DFT results

Formula & Space group & System & Functional & Theoretical E_g,surf [eV] \\
\hline
TeO3 & C2/m & (001) surface, ending in 3 O over 2 Te & r2SCAN+rVV10 & 2.83 \\
indium manganite (MnInO3) & P6_3cm, #185 & (10-10) slab, O termination above MnInO, O and MnInO3 & r2SCAN+U & 1.18 \\
BaSbF5 (011) & Pbcm, #57 & F termination above F, F, F and SbF & DFT (r2SCAN) & 4.27 \\
pyrite-type magnesium ditelluride (210) & Pa-3, #205 & half a plane of Te termination above half a plane of Mg, half a plane of Te and Te & r2SCAN+rVV10 & 1.23 \\
Ca2Ge7O16 & P-4b2 & (110) surface, ending in 4 O over 2 Ge & DFT (r2SCAN) & 1.96 \\
Y2WO6 & P2/c & (100) surface, ending in half a plane of YO2 over O & DFT (r2SCAN) & 3.07 \\
dibarium trisilicate (Ba2Si3O8) & P2_1/c, #14 & (001) slab, O termination above Ba, 2 O, BaSi, O, 2 O, Si, 2 O, Si, Si, 2 O, Si, 2 O, O, BaSi and O & DFT (r2SCAN) & 1.77 \\
orthorhombic tin(II) selenide (011) & Pnma, #62 & Se termination above Sn & r2SCAN+rVV10 & 0.75 \\